First-principles data

G0W0 from HSE06 predicts that orthorhombic sodium iron trifluoride [#63] (start: HSE06) has a bandgap from single-shot GW on top of HSE06 of 5.88 eV, a G0W0/HSE06 lowest spin-allowed direct bandgap of 6.23 eV, a CBM exchange splitting (G0W0, HSE06 starting point) of 0.00 eV and a valence band edge spin splitting (HSE06+G0W0) of 0.00 eV.